Compound & Space group & Case & Theory & Remark & Result \\
\hline
Ni₃Sb₂Te₂ & No. 8 & - & DFT (r2SCAN) & - & Fermi-level density of states g(EF) in the presence of SOC 0.48 per eV per atom \\
CsMoBr₆ & No. 15 & - & r²SCAN+U+rVV10 & - & compression modulus 15 GPa \\
CaTiN₂ (100) & No. 59 & slab thickness = 3.6 Å & DFT (LDA) & doubtful: it includes the strain energy of another functional's geometry & surface energy σ 1.28 J/m² \\
Ti₄TaPd₃ & No. 123 & - & PET-MAD-S 1.6 (machine-learned potential) & - & compression modulus 146 GPa \\
Fr₂Pu₃O₈(TeO₃)₂ & No. 2 & - & r²SCAN+U & - & formation energy from the elements -2.22 eV per atom \\
PbSi₃CGe₃ & No. 38 & +0.75% isotropic strain within the (010) plane & hybrid DFT (HSE06) & - & lowest zone-centre optic mode frequency (negative when imaginary) 53.87 cm-1 \\
CeV2O5 & Cmcm & - & r²SCAN+U & - & largest on-site spin moment (sphere-integrated) 1.16 μB; ΔE (lowest non-altermagnetic order minus lowest altermagnetic order) -55 meV per magnetic atom \\
Pt₃Sn₂Sb & No. 63 & - & DFT (r2SCAN) & - & L* 81; a* value -1; CIE 1976 b* coordinate 0.00; colour coordinate C* (CIELAB) 1 \\